Computed values

Task: estimate the r2SCAN+rVV10 shifted to the HSE06 gap result for PbCl4 (lead(IV) chloride) (C2/c, monoclinic).
Answer: refractive index for 589 nm light polarised parallel to the b-axis 2.08, refractive index at 589 nm in a direction 25° from the a axis 2.08 and principal refractive index at 589 nm (axis inclined 51° to c) 2.09

Q: What does r2SCAN give for Fe3NiPd12 (P4/mmm, tetragonal)?
A: The average Fe Bader charge is 0.85 e, the average Ni Bader charge is 0.39 e and the average Pd Bader charge is -0.25 e.

Task: estimate the r2SCAN + SOC result for n-type conduction in La4Se7S (P1, triclinic) (remark: The undoped crystal's own electrons and holes change the coefficient by 10 μV/K or more up to 10¹⁹ per cm³ at 600 K and up to 10¹⁹ at 900 K, and the second set's often at heavier doping and lower temperature too. Those values, of which some even have their sign reversed, hang on the gap, and on giving electrons and holes the same relaxation time. r2SCAN usually makes a gap too narrow).
Answer: S (900 K, doping 1e+18 cm⁻³) 144 uV/K, S (900 K, doping 1e+19 cm⁻³) -9 uV/K and S (900 K, doping 1e+20 cm⁻³) -144 uV/K

Q: What does r2SCAN give for BaScIn2 (P4/mmm, tetragonal)?
A: The DOS at the Fermi level is 0.74 per eV per atom.

Q: What does r2SCAN give for La2Ni2AsP (P-6m2, hexagonal)?
A: The mean ε2 over 800–2500 nm (interband only, no Drude term) is 16.

Q: What does r2SCAN give for the (210) surface of GdAgTi2O6 (Pmn21)?
A: The E_surf is 1.01 J/m2.

Task: estimate the r2SCAN with HSE06 band edges result for Cl on O's site in La2O2Te (I4/mmm) (in the growth that favours it most) (remark: further charges may be stable).
Answer: defect formation energy with EF halfway between the VBM and CBM 1.25 eV

Task: estimate the HSE06 result for NiCr2S4 (Fd-3m, cubic).
Answer: calculated band gap 0.62 eV

Task: estimate the PBEsol result for Hg3BeSe2Te2 (R3m, rhombohedral).
Answer: density of electronic states g(E) within roughly 0.2 eV on either side of the Fermi level 0.042 states/eV per atom

Task: estimate the HSE06+D3(BJ) result for Bi2Te3-type In2Te3 (R-3m) (+2.25% uniaxial strain along [11-20]).
Answer: density of electronic states g(E) within roughly 0.2 eV on either side of the Fermi level 0.173 states/eV per atom, E_strain 2.864 meV/atom and uniaxial normal stress (compression negative) 1.371 GPa

Task: estimate the r2SCAN result for Si (P21/m).
Answer: electron effective mass 0.30 m₀
Experiment gives Si (phase not stated) an electron mass of 0.19 m_e (lowest value of the anisotropic mass).

Q: What does r2SCAN give for Ti3FeAs2 (P-4m2, tetragonal)?
A: The magnetization M is 0.00 μ_B/atom.